First-principles data

- Sr2PdCu3Ge4 (P-4m2): DFT-r2SCAN average Sr Bader charge 1.38 e, average Pd Bader charge -0.65 e, average Cu Bader charge -0.24 e, average Ge Bader charge -0.35 e
- CaLa3Ru (Cm): DFT-r2SCAN average Ca Bader charge 0.87 e, average La Bader charge 0.39 e, average Ru Bader charge -2.05 e
- Nb2ZnAl3 (P6_3/mmc): DFT-r2SCAN average Nb Bader charge 0.41 e, average Zn Bader charge -1.52 e
- BaIn2Ga (Amm2): DFT-r2SCAN average Ba Bader charge 1.16 e, average In Bader charge -0.35 e, average Ga Bader charge -0.45 e
- C11H16N3O8P (P-1): r2SCAN+rVV10 average C Bader charge -0.05 e, average H Bader charge 0.13 e, average P Bader charge 2.83 e, average O Bader charge -0.68 e, average N Bader charge 0.33 e
- Ca4HgSn2 (R-3m): DFT-r2SCAN average Ca Bader charge 1.35 e, average Hg Bader charge -0.92 e, average Sn Bader charge -2.25 e
- C4H4Mo2N2O6 (Pbca): r2SCAN+rVV10 average Mo Bader charge 2.83 e, average C Bader charge 0.58 e, average O Bader charge -0.97 e, average N Bader charge -1.33 e, average H Bader charge 0.12 e
- TiFeRhGe (F-43m): DFT-r2SCAN average Ti Bader charge 1.39 e, average Fe Bader charge -0.13 e, average Rh Bader charge -1.06 e, average Ge Bader charge -0.20 e
- Sr5GeBi2 (Pnma): r2SCAN+rVV10 average Sr Bader charge 1.32 e, average Ge Bader charge -2.45 e, average Bi Bader charge -2.06 e
- MnRuRhSi (F-43m): DFT-r2SCAN average Mn Bader charge 0.86 e, average Ru Bader charge -0.64 e, average Rh Bader charge -0.75 e, average Si Bader charge 0.53 e
- Tb2Rh3Sn5 (Cmc21): DFT-r2SCAN average Tb Bader charge 1.55 e, average Rh Bader charge -1.17 e, average Sn Bader charge 0.08 e
- tetragonal double perovskite Sr2CaWO6: DFT-r2SCAN average Sr Bader charge 1.64 e, average Ca Bader charge 1.56 e, average W Bader charge 3.15 e, average O Bader charge -1.33 e
- Lu3Cu4Ge4 (Immm): DFT-r2SCAN average Lu Bader charge 1.63 e, average Cu Bader charge -0.25 e, average Ge Bader charge -0.97 e
- BaDy2CuO5 (Pnma): r2SCAN+U average Ba Bader charge 1.54 e, average Dy Bader charge 2.14 e, average Cu Bader charge 1.07 e, average O Bader charge -1.38 e
- Ba2MgGa3Sn4 (P-4m2): DFT-r2SCAN average Ba Bader charge 1.27 e, average Mg Bader charge 1.40 e, average Ga Bader charge -0.23 e, average Sn Bader charge -0.82 e
- HfCoRhIn (F-43m): DFT-r2SCAN average Hf Bader charge 1.60 e, average Co Bader charge -0.46 e, average Rh Bader charge -1.37 e, average In Bader charge 0.22 e
- Ta2WMn (Fm-3m): DFT-r2SCAN average Ta Bader charge 0.71 e, average W Bader charge -1.05 e, average Mn Bader charge -0.36 e
- Pd6AuSb (P4/mmm): DFT-r2SCAN average Pd Bader charge -0.09 e, average Au Bader charge -0.19 e, average Sb Bader charge 0.72 e
- α-VO(HPO4)·2H2O: r2SCAN+U+rVV10 average V Bader charge 2.23 e, average H Bader charge 0.65 e, average P Bader charge 3.89 e, average O Bader charge -1.34 e
- CrNpCl6 (C2/m): r2SCAN+U+rVV10 average Cr Bader charge 1.64 e, average Np Bader charge 2.15 e, average Cl Bader charge -0.63 e
- TiTa3B8 (P6/mmm): DFT-r2SCAN average Ti Bader charge 1.51 e, average Ta Bader charge 1.53 e, average B Bader charge -0.76 e
- Cs3NaPt2(CN)8·3H2O (C2/c): r2SCAN+rVV10 average Cs Bader charge 0.90 e, average Na Bader charge 0.90 e, average Pt Bader charge 0.64 e, average C Bader charge 0.86 e, average O Bader charge -1.24 e, average N Bader charge -1.46 e
- Na3Li2PuO6 (C2/m): r2SCAN+U average Na Bader charge 0.87 e, average Li Bader charge 0.91 e, average Pu Bader charge 2.69 e, average O Bader charge -1.18 e
- U3Ni2P4 (C2/m): DFT-r2SCAN average U Bader charge 1.58 e, average Ni Bader charge 0.04 e, average P Bader charge -1.21 e
- V2Pd8In (C2/m): DFT-r2SCAN average V Bader charge 1.20 e, average Pd Bader charge -0.40 e, average In Bader charge 0.80 e
- Na2Sn5Br12 (C2/m): r2SCAN+rVV10 average Na Bader charge 0.87 e, average Sn Bader charge 1.19 e, average Br Bader charge -0.64 e
- MnPt2Zn6 (C2/m): DFT-r2SCAN average Mn Bader charge 0.81 e, average Pt Bader charge -1.09 e, average Zn Bader charge 0.23 e
- ScSi2 (Cmcm): DFT-r2SCAN average Sc Bader charge 1.48 e, average Si Bader charge -0.74 e
- YPd6Cu5 (Cmmm): DFT-r2SCAN average Y Bader charge 1.70 e, average Pd Bader charge -0.42 e, average Cu Bader charge 0.16 e
- Am2O2At (C2/m): DFT-r2SCAN average Am Bader charge 1.72 e, average O Bader charge -1.35 e, average At Bader charge -0.73 e
- YSc2PtGa3Ge2 (Amm2): DFT-r2SCAN average Y Bader charge 1.61 e, average Sc Bader charge 1.52 e, average Pt Bader charge -1.73 e, average Ga Bader charge 0.02 e, average Ge Bader charge -1.50 e
- RbK2AlSb2 (Ibam): r2SCAN+rVV10 average Rb Bader charge 0.71 e, average K Bader charge 0.76 e, average Al Bader charge 1.57 e, average Sb Bader charge -1.90 e